Simulation summary

Task: estimate the r2SCAN meta-GGA result for Sc3Au4Ga2 [C2/m].
Answer: lightness (L*) 75, color coordinate a* 0.00, colour coordinate b* 3 and C* value in CIELAB color space 3

Q: What does r2SCAN meta-GGA give for Sr3Ir4Ge4 [Immm]?
A: The lightness (L*) is 78, the color coordinate a* is -1, the colour coordinate b* is 5 and the C* value in CIELAB color space is 5.

Task: estimate the r2SCAN+rVV10 result for Sr8P5Te [I-4].
Answer: lightness (L*) 57, color coordinate a* 0.00, colour coordinate b* -15 and C* value in CIELAB color space 15

Task: estimate the r2SCAN meta-GGA result for Hf3Zr2In3 [Pmmm].
Answer: lightness (L*) 76, color coordinate a* 1, colour coordinate b* 4 and C* value in CIELAB color space 5

Task: estimate the r2SCAN meta-GGA result for LaRhAl6 [P4/mmm].
Answer: lightness (L*) 79, color coordinate a* 1, colour coordinate b* 1 and C* value in CIELAB color space 1

Q: What does r2SCAN meta-GGA give for La2Au3GaGe4 [P-4m2]?
A: The lightness (L*) is 80, the color coordinate a* is 1, the colour coordinate b* is 0.00 and the C* value in CIELAB color space is 1.

Task: estimate the r2SCAN meta-GGA result for Mg6Ag2Zn [Immm].
Answer: lightness (L*) 94, color coordinate a* -1, colour coordinate b* 0.00 and C* value in CIELAB color space 1

Task: estimate the r2SCAN meta-GGA result for Ca2YRh4Sb3 [P-4m2].
Answer: lightness (L*) 73, color coordinate a* 2, colour coordinate b* 1 and C* value in CIELAB color space 3

Task: estimate the r2SCAN meta-GGA result for Li7Ge2 [Cmmm].
Answer: lightness (L*) 77, color coordinate a* -4, colour coordinate b* 4 and C* value in CIELAB color space 6

Task: estimate the r2SCAN meta-GGA result for MgCoZn2 [I4/mmm].
Answer: lightness (L*) 80, color coordinate a* 0.00, colour coordinate b* -3 and C* value in CIELAB color space 3

Q: What does r2SCAN meta-GGA give for Pt2As [C2/m]?
A: The lightness (L*) is 80, the color coordinate a* is 2, the colour coordinate b* is 2 and the C* value in CIELAB color space is 3.

Task: estimate the r2SCAN meta-GGA result for Mg6PdPt2 [P-3m1].
Answer: lightness (L*) 81, color coordinate a* 5, colour coordinate b* 0.00 and C* value in CIELAB color space 5

Task: estimate the r2SCAN meta-GGA result for Ba2Rh2Ge [C2/c].
Answer: lightness (L*) 75, color coordinate a* 1, colour coordinate b* 2 and C* value in CIELAB color space 2

Task: estimate the r2SCAN meta-GGA result for InTiSe2 [P-6m2].
Answer: lightness (L*) 72, color coordinate a* -4, colour coordinate b* 20 and C* value in CIELAB color space 21

Q: What does r2SCAN meta-GGA give for Hf3Ni [Pm-3n]?
A: The lightness (L*) is 84, the color coordinate a* is 1, the colour coordinate b* is 3 and the C* value in CIELAB color space is 3.

Q: What does r2SCAN meta-GGA give for Mg14AlSi [Amm2]?
A: The lightness (L*) is 95, the color coordinate a* is 0.00, the colour coordinate b* is 0.00 and the C* value in CIELAB color space is 0.00.

Task: estimate the r2SCAN meta-GGA result for NbFe9Al2 [P4/mmm].
Answer: lightness (L*) 83, color coordinate a* 1, colour coordinate b* 4 and C* value in CIELAB color space 5

Task: estimate the r2SCAN meta-GGA result for TaNi2Ir [P4/mmm].
Answer: lightness (L*) 84, color coordinate a* -1, colour coordinate b* 3 and C* value in CIELAB color space 3

Q: What does r2SCAN meta-GGA give for La6In5Al [Immm]?
A: The lightness (L*) is 82, the color coordinate a* is -5, the colour coordinate b* is 1 and the C* value in CIELAB color space is 5.

Q: What does r2SCAN meta-GGA give for MgNiSn2 [Cmcm]?
A: The lightness (L*) is 82, the color coordinate a* is 1, the colour coordinate b* is 2 and the C* value in CIELAB color space is 2.

Q: What does r2SCAN meta-GGA give for Zr2IrAl3 [P6_3/mmc]?
A: The lightness (L*) is 76, the color coordinate a* is 2, the colour coordinate b* is 5 and the C* value in CIELAB color space is 5.

Q: What does r2SCAN meta-GGA give for Zn13Al3 [Amm2]?
A: The lightness (L*) is 95, the color coordinate a* is 0.00, the colour coordinate b* is -1 and the C* value in CIELAB color space is 1.

Task: estimate the r2SCAN meta-GGA result for Mg2Au4InSn [R-3m].
Answer: lightness (L*) 92, color coordinate a* 0.00, colour coordinate b* -1 and C* value in CIELAB color space 1

Q: What does r2SCAN meta-GGA give for Sc3MgAu2 [Pmc21]?
A: The lightness (L*) is 73, the color coordinate a* is 3, the colour coordinate b* is -1 and the C* value in CIELAB color space is 3.

Task: estimate the r2SCAN meta-GGA result for CoRhAl2 [P4/mmm].
Answer: lightness (L*) 74, color coordinate a* 4, colour coordinate b* 2 and C* value in CIELAB color space 5

Task: estimate the r2SCAN meta-GGA result for YRhPt2Ge2 [P-3m1].
Answer: lightness (L*) 76, color coordinate a* 5, colour coordinate b* 2 and C* value in CIELAB color space 5

Q: What does r2SCAN meta-GGA give for Sc3TiRu4 [P4/mmm]?
A: The lightness (L*) is 74, the color coordinate a* is 0.00, the colour coordinate b* is -1 and the C* value in CIELAB color space is 1.

Q: What does r2SCAN meta-GGA give for Sr5Zn3 [P4/mmm]?
A: The lightness (L*) is 84, the color coordinate a* is 0.00, the colour coordinate b* is 9 and the C* value in CIELAB color space is 9.

Q: What does r2SCAN meta-GGA give for Cr2NiRh [P4/mmm]?
A: The lightness (L*) is 82, the color coordinate a* is -5, the colour coordinate b* is -3 and the C* value in CIELAB color space is 6.

Q: What does r2SCAN meta-GGA give for CeMn2Si2 [I4/mmm]?
A: The lightness (L*) is 75, the color coordinate a* is 0.00, the colour coordinate b* is 3 and the C* value in CIELAB color space is 3.

Q: What does r2SCAN meta-GGA give for Ca2Rh5InGe2 [P4/mbm]?
A: The lightness (L*) is 78, the color coordinate a* is 0.00, the colour coordinate b* is 9 and the C* value in CIELAB color space is 9.

Task: estimate the r2SCAN meta-GGA result for Bi6O8F [R-3].
Answer: lightness (L*) 44, color coordinate a* -5, colour coordinate b* -3 and C* value in CIELAB color space 6